CuAu-ordered InGaP₂ (space group P4̄m2, No. 115) was studied in PBE+D3, where its unit-cell volume (4 atoms) equals 93.06 Å³. tetragonal AlBP₂ (space group P4̄m2, No. 115) was studied in revPBE+D3, where its unit cell volume equals 63.39 Å³ and its number of formula units Z equals 1. Within PBEsol+D3(BJ), hexagonal close-packed zinc is found to have a unit cell volume (2 atoms) of 26.77 Å³. tetragonal Fe₃Co₄Rh (space group P4/mbm, No. 127) was studied in r2SCAN, where its cell volume V (Z = 4) equals 378.9 Å³. Within PBEsol, rhombohedral Pd₃SnSe₅ (space group R3, No. 146) is found to have a cell volume (hexagonal axes) of 531.1 Å³ and a number of formula units Z of 3. rhombohedral CoNiSn₆ (space group R3̄, No. 148) was studied in PBEsol, where its unit cell volume (hexagonal axes, 24 atoms) equals 532.4 Å³. hexagonal ZrTi₅ (space group P6̄2m, No. 189) was studied in PBEsol, where its unit-cell volume (6 atoms) equals 105.9 Å³. YMgAlGeO6 (space group C2) was studied in r2SCAN, where its unit cell volume equals 462.0 Å³, its number of atoms in the cell equals 40 and its volume per atom equals 11.55 Å³. Within SevenNet-l3i5 (machine-learned potential), NaTaN2 (space group R-3m) is found to have a unit-cell volume (hexagonal axes, Z = 3) of 146.2 Å³ and a volume per atom of 12.18 Å³. Within PET-OMat-S (machine-learned potential), tetragonal hafnium silicon selenide (HfSiSe) (space group P4/nmm, No. 129) is found to have a unit-cell volume (Z = 2) of 110.5 Å³. rhombohedral InGaS₂ (space group R3m, No. 160) was studied in PET-OMat-S+D3(BJ) (machine-learned potential), where its cell volume (hexagonal axes) equals 568.3 Å³ and its number of formula units Z equals 6. Cd2Zn2STeSe2 (space group Amm2) was studied in PBEsol, where its unit cell volume equals 410.3 Å³ and its number of formula units Z equals 2. rhombohedral Sr₂CaAsPO₈ (space group R3m, No. 160) was studied in MACE-MPA-0 (machine-learned potential), where its cell volume (hexagonal axes, Z = 3) equals 527.6 Å³. cubic Ti₃Rh₂Al (space group Fd3̄m, No. 227) was studied in r2SCAN, where its conventional cell volume (Z = 16) equals 1497 Å³. Cs3SnTe3 (space group C2/c) was studied in r2SCAN+rVV10, where its cell volume V equals 2559 Å³ and its number of formula units Z equals 8. rhombohedral Ba₂AuCu (space group R3m, No. 160) was studied in LDA, where its unit cell volume (hexagonal axes) equals 406.7 Å³ and its number of atoms in the cell equals 12.